With r²SCAN, we obtain for tetragonal Ca2LaAgF8 in P4/mmm (temperature: 300) a lattice thermal conductivity along c at 300 K by the Boltzmann equation in r2SCAN of 2.80 W/(m K).
With r2SCAN+rVV10, we obtain for cubic RaGe2Te3Se2 in Fd-3m (temperature: 300) a lattice thermal conductivity along c at 300 K by the Boltzmann equation in r2SCAN of 0.34 W/(m K).
Calculations on trigonal lanthanum yttrium oxide (LaYO3) in P3m1 (temperature: 300) with r²SCAN yield a lattice thermal conductivity along c at 300 K by the Boltzmann equation in r2SCAN of 4.58 W/(m K).
With r²SCAN, we obtain for SnGeSiO6 in P312 (temperature: 300) a lattice thermal conductivity along c at 300 K by the Boltzmann equation in r2SCAN of 32.20 W/(m K).
With r²SCAN, we obtain for tetragonal Cd2AsI in I-42d (temperature: 300) a lattice thermal conductivity along c at 300 K by the Boltzmann equation in r2SCAN of 0.62 W/(m K).
Calculations on orthorhombic ordered Cd0.2Zn0.8O in Cmc21 (temperature: 300) with r²SCAN yield a lattice thermal conductivity along c at 300 K by the Boltzmann equation in r2SCAN of 14.20 W/(m K).
With r²SCAN, we obtain for tetragonal Zn2GeON2 in I-4m2 (temperature: 300, grain: 20) a lattice thermal conductivity along c at 300 K by the Boltzmann equation in r2SCAN of 42.20 W/(m K).
With r2SCAN+rVV10, we obtain for trigonal Mg3AsP in P3m1 (temperature: 300) a lattice thermal conductivity along c at 300 K by the Boltzmann equation in r2SCAN of 2.10 W/(m K).